Compound & Symmetry & Case & Method & Result \\
\hline
tetragonal Ti$_{2}$TaMn$_{3}$ & P4/mmm & - & r2SCAN & magnetisation 0.26 T; spin polarisation at Fermi level -60 % \\
monoclinic ZrVO$_{4}$ & P2/c & 600 K & r2SCAN+U & median free path (heat carriers) 9.7 nm; median speed (heat carriers) 3.9 km/s; median lifetime (heat carriers) 2.1 ps \\
triclinic HgAl$_{2}$Te$_{3}$Se & P1 & - & r2SCAN+rVV10 & volume 30.6 Å³/atom \\
monoclinic Ba$_{19}$In$_{9}$N$_{9}$(001) surface & C2/m & terminated by 2 Ba over BaIn & r2SCAN+rVV10 & work function 2.29 eV \\